Simulation summary

## Sr(111) bonded to KCl(001) (rock salt type)
r2SCAN+rVV10 results
spacing: 3.43 Å

## IWO glass (In:W = 83:17)
r²SCAN results
remark: a learned potential made the glass
static dielectric constant: 17.873

## AuLa2Te (space group R-3m)
r2SCAN+rVV10 results
nearest neighbours (La–Au): 3.09 Å
nearest neighbours (La–Te): 3.28 Å

## Sn2Y4Ge (space group C2/m)
r²SCAN results
electrons per atom (filled shells, Ge 4s): 1.4
band centre from the Fermi level (filled shells, Ge 4s): -8.44 eV
electrons per atom (filled shells, Ge 4p): 3.1
band centre from the Fermi level (filled shells, Ge 4p): -2.13 eV